{"compound": "W₅N₆ (tungsten nitride)", "space_group": "P6₃/mcm", "method": "r2SCAN+rVV10", "unit-cell volume (22 atoms) [Å³]": 230.6}
{"compound": "wurtzite GeC", "method": "WC", "unit-cell volume [Å³]": 48.64, "number of atoms in the cell": 4}
{"compound": "cubic perovskite BaRuO₃", "method": "DFT (PBEsol)", "remark": "doubtful", "unit-cell volume (5 atoms) [Å³]": 62.63, "volume per atom [Å³]": 12.53}
{"compound": "Li2 Mg1 Se4 Si1", "space_group": "I4̄2m", "method": "DFT (PBEsol)", "unit-cell volume (16 atoms) [Å³]": 369.6}
{"compound": "GdPt₂C (gadolinium platinum carbide)", "space_group": "P6₂22", "method": "PBE+U", "unit-cell volume (Z = 3) [Å³]": 200.4, "volume per atom [Å³]": 16.70}
{"compound": "In₃GaP₄ (indium gallium phosphide)", "space_group": "P4̄3m", "method": "MACE-MPA-0+D3(BJ) (machine-learned potential)", "unit-cell volume [Å³]": 195.8, "number of formula units Z": 1}
{"compound": "K₂MoF₆ (potassium molybdenum fluoride)", "space_group": "P3̄m1", "method": "r2SCAN+U", "unit-cell volume [Å³]": 135.6, "number of atoms in the cell": 9}
{"compound": "WC2", "space_group": "R-3m", "method": "BEEF-vdW", "unit-cell volume (hexagonal axes) [Å³]": 167.3, "number of formula units Z": 6, "volume per atom [Å³]": 9.297}
{"compound": "Ge1 I1 Te1", "space_group": "P1̄", "method": "BEEF-vdW", "unit-cell volume (6 atoms) [Å³]": 249.6}
{"compound": "Ge1 Mg2 N4 Si1", "space_group": "I4̄", "method": "r2SCAN meta-GGA", "unit-cell volume [Å³]": 177.8, "number of atoms in the cell": 16}
{"compound": "AlB3N2As2", "space_group": "R3m", "method": "GFN1-xTB (tight binding)", "unit-cell volume (hexagonal axes) [Å³]": 264.5, "number of formula units Z": 3, "volume per atom [Å³]": 11.02}
{"compound": "Ge2As2O", "space_group": "Cmc21", "method": "PBE+D3", "unit-cell volume (Z = 4) [Å³]": 432.1, "volume per atom [Å³]": 21.60}